Simulation summary

Si₂Ta₂TiZr (P4mm) | revTPSS | unit cell volume (6 atoms): 102.7 Å³
Co₆Sn₆Y (Immm) | DFT (r2SCAN) | unit cell volume: 436.0 Å³ | number of atoms in the cell: 26 | volume per atom: 16.77 Å³
Br₆Mg₂V (C2/m) | rev-vdW-DF2 | volume of the conventional unit cell (Z = 2): 471.6 Å³
MgO₆Sn₅ (P4mm) | r2SCAN+rVV10 | conventional cell volume: 207.3 Å³ | number of formula units Z: 1
Sr4AlNbO8 (C2/m) | DFT-PBE | cell volume V (Z = 2): 391.2 Å³
Br₂Ga₂O₅Ra₃ (I4/mmm) | r2SCAN+rVV10 | conventional cell volume: 455.8 Å³ | number of atoms in the cell: 24 | volume per atom: 18.99 Å³
BaPt (P6₃/mmc) | r2SCAN+rVV10 | volume of the unit cell (Z = 2): 119.8 Å³
BiCsK₂ (Fm-3m) | WC | unit-cell volume: 660.9 Å³ | number of atoms in the cell: 16